GdSbTe3 in R3m by r²SCAN+rVV10 -> total spin moment per formula unit 0.00 μB
MnAu in #221 by GGA-PBEsol (remark: not the ground state) -> total spin moment per formula unit 4.04 μB
MgFeCo in #74 by GGA-PBE -> total spin moment per formula unit 3.5 μB
BiFeSe in #61 by r²SCAN -> total spin moment per formula unit 0.00 μB